DFT results

DFT-r2SCAN gives CeRu2Si2 [I4/mmm] a wavelength of the reflectance dip of 650 nm and a reflectance R(λ_dip) of 48 %.

DFT-PBEsol predicts that Si₃Sb₄ [P6₃/m, #176] has a ΔHf of 0.39 eV/atom.

r2SCAN+DMFT at 600 K with a fixed double counting, paramagnetic gives TiV5C6 [C2/m] a DMFT spectral gap in the paramagnetic state of 0.0 eV, a ratio of the DMFT effective mass to the band mass of 1.20, an equal-time local moment from DMFT of 1.708 μB and a long-lived local magnetic moment (DMFT) of 0.10 μB.

WC gives the chromium iridium telluride CrIr₂Te₄ [C2/m, #12] a magnetization M of 0.55 μ_B/atom.